Computed values

PET-MAD-S 1.6 (machine-learned potential) predicts that cristobalite-type PNO (I212121) has a lowest optical phonon frequency at Γ (imaginary shown as negative) of 221.1 cm⁻¹, a direction-averaged lattice contribution to the thermal conductivity at 300 K of 53.36 W/mK and an average lattice thermal conductivity of the isotopically pure crystal at 300 K of 53.43 W/mK.
DFT-r2SCAN predicts that RTP (TiRbPO5) (at a pressure of 2.5 GPa) has a lowest optical phonon frequency at Γ (imaginary shown as negative) of 50.46 cm⁻¹.
MACE-MPA-0+D3(BJ) (machine-learned potential) gives In2HgCu2Se5 (Cm) a lowest optical phonon frequency at Γ (imaginary shown as negative) of 22.32 cm⁻¹.
DFT-PBEsol predicts that ZrTa2Ti3 (P4/mmm) has a lowest optical phonon frequency at Γ (imaginary shown as negative) of 66.93 cm⁻¹.
DFT-HSE06 predicts that HgLi2SiSe2Te2 (Fmm2) (shear strain of +3.6% between the [010] and [100] directions) has a lowest optical phonon frequency at Γ (imaginary shown as negative) of 25.55 cm⁻¹.
MACE-MPA-0 (machine-learned potential) predicts that Hg3MgO4 (P-43m) has a lowest optical phonon frequency at Γ (imaginary shown as negative) of 39.58 cm⁻¹.
PBEsol+D3(BJ) predicts that gamma-InSe (R3m) (-3% uniaxial strain along [1-100]) has a lowest optical phonon frequency at Γ (imaginary shown as negative) of 36.55 cm⁻¹.
DFT-PBEsol predicts that RhLiNa2Cl6 (R3) (+1.6% axial strain along [0001] at fixed cross-section) has a lowest optical phonon frequency at Γ (imaginary shown as negative) of 58.78 cm⁻¹, an orientationally averaged electronic relative permittivity ε_r,∞ of 3.082, an orientationally averaged refractive index in the long-wavelength limit of 1.756 and a birefringence (n_e − n_o) of -0.155.